First-principles data

| formula | symmetry | functional | result |
|---|---|---|---|
| orthorhombic Zn4Mg5Li12S15 | Imm2 | r²SCAN | unit cell volume 1313 Å³; number of formula units Z 2 |
| tetragonal Na2RbCsS2 | P4mm | MACE-MPA-0 (machine-learned potential) | unit cell volume 180.4 Å³; number of formula units Z 1 |
| Sc4Ir7Si6 | Im-3m | r²SCAN | unit cell volume 516.1 Å³; number of atoms in the cell 34 |
| rhombohedral Li2HCl | R-3m | MACE-MPA-0 (machine-learned potential) | volume of the unit cell (hexagonal axes, 12 atoms) 159.8 Å³ |
| monoclinic BiCoZr3 | P2_1/m | r²SCAN | unit cell volume (10 atoms) 212.4 Å³ |
| CaLaAg2 | P4/mmm | r²SCAN | unit-cell volume (4 atoms) 105.8 Å³ |
| hexagonal Ba4Ge3S9Cl2 | P6_3 | r²SCAN | volume of the conventional unit cell (Z = 2) 1031 Å³ |
| Ni6GeSi | P4/mmm | r²SCAN | unit-cell volume 85.68 Å³; number of formula units Z 1 |
| Au | Im-3m | MS2 | volume of the conventional unit cell 33.95 Å³; number of atoms in the cell 2 |
| triclinic C6H12N2O4 | P-1 | r2SCAN+D3(BJ) | unit cell volume 190.6 Å³; number of formula units Z 1 |
| orthorhombic Li2CsSb | Pmmn | r²SCAN | volume of the conventional unit cell (Z = 2) 256.3 Å³ |
| cubic NbInSr2O6 | Fm-3m | GGA-PBEsol | cell volume V (Z = 4) 540.4 Å³; volume per atom 13.51 Å³ |
| rhombohedral LuOH | R-3m | GGA-PBEsol | unit-cell volume (hexagonal axes, 18 atoms) 206.6 Å³ |
| orthorhombic MoTaRbO6 | Ima2 | r²SCAN | unit cell volume 571.3 Å³; number of formula units Z 4 |
| monoclinic C14H12F4Br2N2 | P2_1/c | LDA | unit cell volume 686.4 Å³; number of atoms in the cell 68 |
| orthorhombic AuLa2Ge | Amm2 | PET-OMat-S (machine-learned potential) | unit cell volume (Z = 2) 223.7 Å³ |